{"formula": "tetragonal LiInO₂", "sg": "No. 122", "xc": "SCAN+rVV10", "unit cell volume (16 atoms) [Å³]": 202.0, "volume per atom [Å³]": 12.62}